Compound & Space group & Method & Photon energy hν at the 1 per micron onset of direct absorption [eV] & Calculated excess of the optical onset over the energy gap [eV] & Photon energy hν at the 10 per micron onset of direct absorption [eV] & Direct contribution to the absorption coefficient at 589 nm [per μm] & Ideal solar cell efficiency for a 0.5 μm thick absorber with direct absorption only [%] \\
\hline
LaHfTaO₆ & P3̄1c, No. 163 & r2SCAN shifted to the HSE06 gap & 6.14 & 0.12 & 6.35 & 0.00 & 0.0 \\
K3NpO4(OH)2·2H2O & P21/c & r2SCAN shifted to the HSE06 gap+SOC & 3.85 & 0.47 & 4.77 & 0.00 & 0.4 \\
Cs₂CeGdS₄ & P3̄m1, No. 164 & r2SCAN+rVV10 shifted to the HSE06 gap & 2.96 & 0.19 & 5.28 & 0.00 & 4.6 \\
ordered Ba₀.₂₅Ca₀.₇₅S & P4/mmm, No. 123 & r2SCAN+rVV10 shifted to the HSE06 gap & 3.22 & 0.07 & 4.27 & 0.00 & 2.6 \\
PdSO4 & Cc & r2SCAN+rVV10 shifted to the HSE06 gap & 3.16 & 0.12 & 3.68 & 0.00 & 2.8 \\
C₉H₂₁Cl₂N₃OPt & P1̄, No. 2 & r2SCAN+rVV10 shifted to the HSE06 gap & 5.13 & 0.82 & 6.28 & 0.00 & 0.0 \\
KFeB₄O₆F₃ & P2₁/c, No. 14 & r2SCAN+U shifted to the HSE06 gap & 6.40 & 2.13 & 7.77 & 0.00 & 0.0 \\
FeAsO₄ & P1̄, No. 2 & r2SCAN+U shifted to the HSE06 gap & 4.25 & 0.03 & 4.45 & 0.00 & 0.0 \\
Rb2TiF5 & Immm & r2SCAN+U shifted to the HSE06 gap & 5.35 & 2.03 & 5.39 & 0.00 & 0.0 \\
C₁₃H₁₄N₃O₄P & C2, No. 5 & r2SCAN+rVV10 shifted to the HSE06 gap & 3.33 & 0.00 & 3.48 & 0.00 & 2.0 \\
Ba3SrSb2O9 & P-3m1 & r2SCAN shifted to the HSE06 gap & 3.46 & 0.72 & 4.63 & 0.00 & 1.3 \\
Bi₆HfO₈(PO₄)₂ & C2, No. 5 & r2SCAN shifted to the HSE06 gap & 4.22 & 0.10 & 5.19 & 0.00 & 0.0 \\
Cs₂TeO₂F₄ & C2/m, No. 12 & r2SCAN shifted to the HSE06 gap & 5.67 & 0.51 & 6.13 & 0.00 & 0.0 \\
moskvinite KNa₂YSi₆O₁₅ & - & r2SCAN shifted to the HSE06 gap & 7.33 & 0.62 & 8.67 & 0.00 & 0.0 \\
CaGaIO₆ & P3̄1c, No. 163 & r2SCAN shifted to the HSE06 gap & 5.09 & 0.37 & 5.66 & 0.00 & 0.0 \\
LiFeSi2O6 & P21/c & r2SCAN+U shifted to the HSE06 gap & 4.13 & 0.07 & 4.59 & 0.00 & 0.0 \\